* In2S3 (space group I4_1md, tetragonal), element: In: PBEsol, harmonic ratio of the lowest phonon gap's upper edge to its lower (1 if there is no gap) by PBEsol 1.08, zero-point energy by PBEsol 34.6 meV per atom, vibrational entropy at 298 K by PBEsol 179.5 J/(mol K), mean frequency of In's vibrations by PBEsol 120 cm⁻¹, mean force constant of In by PBEsol 161 N/m, root-mean-square displacement of In along one axis at 0 K by PBEsol 0.0474 Å; vs lab value: In2S3 (I41/amd): standard entropy = 164 J/(mol K) (298 K)
* Rh2BeGe (space group Fm-3m, cubic): PBEsol, harmonic ratio of the lowest phonon gap's upper edge to its lower (1 if there is no gap) by PBEsol 1.2, zero-point energy by PBEsol 38.9 meV per atom, vibrational entropy at 298 K by PBEsol 113.6 J/(mol K)
* Li7Rh (space group Pmna, orthorhombic): PBEsol, harmonic ratio of the lowest phonon gap's upper edge to its lower (1 if there is no gap) by PBEsol 1, zero-point energy by PBEsol 47.1 meV per atom, vibrational entropy at 298 K by PBEsol 201.6 J/(mol K), harmonic heat capacity at 298 K by PBEsol 173.6 J/(mol K)
* K2NiH6 (space group Fm-3m, cubic): PBEsol, harmonic ratio of the lowest phonon gap's upper edge to its lower (1 if there is no gap) by PBEsol 1.99, zero-point energy by PBEsol 137.7 meV per atom, vibrational entropy at 298 K by PBEsol 149.4 J/(mol K), harmonic heat capacity at 298 K by PBEsol 119.7 J/(mol K)
* RhIrAl2 (space group Fm-3m, cubic): PBEsol, harmonic ratio of the lowest phonon gap's upper edge to its lower (1 if there is no gap) by PBEsol 1.32, zero-point energy by PBEsol 43.1 meV per atom, vibrational entropy at 298 K by PBEsol 104.4 J/(mol K)
* Ca2YN2 (space group P-3m1, trigonal): PBEsol, harmonic ratio of the lowest phonon gap's upper edge to its lower (1 if there is no gap) by PBEsol 1, zero-point energy by PBEsol 49.0 meV per atom, vibrational entropy at 298 K by PBEsol 117.5 J/(mol K), harmonic heat capacity at 298 K by PBEsol 107.5 J/(mol K)
* LiNdO2 (space group Pmmn, orthorhombic): PBEsol, harmonic ratio of the lowest phonon gap's upper edge to its lower (1 if there is no gap) by PBEsol 1, zero-point energy by PBEsol 60.7 meV per atom, vibrational entropy at 298 K by PBEsol 78.4 J/(mol K)
* LiAgTe (space group F-43m, cubic), element: Ag: PBEsol, harmonic ratio of the lowest phonon gap's upper edge to its lower (1 if there is no gap) by PBEsol 1.23, zero-point energy by PBEsol 25.9 meV per atom, vibrational entropy at 298 K by PBEsol 124.8 J/(mol K), harmonic heat capacity at 298 K by PBEsol 71.1 J/(mol K), mean frequency of Ag's vibrations by PBEsol 72 cm⁻¹, root-mean-square displacement of Ag along one axis at 298 K by PBEsol 0.169 Å